Calculated properties

r²SCAN+rVV10 run on a-Al0.5Nb0.5O2 (remark: a learned potential made the glass) finished: mean Born effective charge of aluminum = 3.16 e, mean Born effective charge of niobium = 5.42 e, mean Born effective charge of oxygen = -2.14 e
r²SCAN+rVV10 run on amorphous Zn61In33W6 oxide (remark: a learned potential made the glass) finished: mean Born effective charge of indium = 3.23 e, mean Born effective charge of oxygen = -2.12 e, mean Born effective charge of tungsten = 6.16 e, mean Born effective charge of zinc = 2.13 e
r²SCAN+rVV10 run on a-Si0.74P0.26O2.13 (remark: a learned potential made the glass; the cells have voids) finished: mean Born effective charge of oxygen = -1.55 e, mean Born effective charge of phosphorus = 3.36 e, mean Born effective charge of silicon = 3.29 e
r²SCAN+rVV10 run on a-Si0.41B0.29Ca0.16Y0.14O1.63 (remark: a learned potential made the glass) finished: mean Born effective charge of boron = 2.24 e, mean Born effective charge of calcium = 2.37 e, mean Born effective charge of oxygen = -1.74 e, mean Born effective charge of silicon = 3.19 e, mean Born effective charge of yttrium = 3.54 e
r²SCAN+rVV10 run on amorphous Hf65Ti35 oxide (remark: a learned potential made the glass) finished: mean Born effective charge of hafnium = 5.20 e, mean Born effective charge of oxygen = -2.55 e, mean Born effective charge of titanium = 4.89 e
r²SCAN+rVV10 run on a-Ge0.63Nb0.29Ti0.08O2.15 (remark: a learned potential made the glass; the cells have voids) finished: mean Born effective charge of germanium = 3.68 e, mean Born effective charge of niobium = 5.41 e, mean Born effective charge of oxygen = -1.97 e, mean Born effective charge of titanium = 4.25 e
r²SCAN+rVV10 run on a-Si0.56Mg0.38Al0.06O1.59 (remark: a learned potential made the glass) finished: mean Born effective charge of aluminum = 2.72 e, mean Born effective charge of magnesium = 2.06 e, mean Born effective charge of oxygen = -1.69 e, mean Born effective charge of silicon = 3.11 e
r²SCAN+rVV10 run on a-Sn0.54Mg0.26Ga0.2O1.64 (remark: a learned potential made the glass) finished: mean Born effective charge of gallium = 2.98 e, mean Born effective charge of magnesium = 2.15 e, mean Born effective charge of oxygen = -2.01 e, mean Born effective charge of tin = 3.97 e
r²SCAN+rVV10 run on a-SiH (atomic ratio Si:H = 54:46, 1.704 g/cc) (remark: a learned potential made the glass) finished: mean Born effective charge of hydrogen = -0.52 e, mean Born effective charge of silicon = 0.45 e
r²SCAN+rVV10 run on a-Hf0.58La0.23Si0.14Al0.05O1.86 (remark: a learned potential made the glass) finished: mean Born effective charge of aluminum = 2.93 e, mean Born effective charge of hafnium = 4.80 e, mean Born effective charge of lanthanum = 4.23 e, mean Born effective charge of oxygen = -2.35 e, mean Born effective charge of silicon = 3.36 e
r²SCAN+rVV10 run on a-S0.63Si0.29Ag0.08 (remark: a learned potential made the glass) finished: mean Born effective charge of silver = 0.92 e, mean Born effective charge of sulfur = -1.29 e, mean Born effective charge of silicon = 2.56 e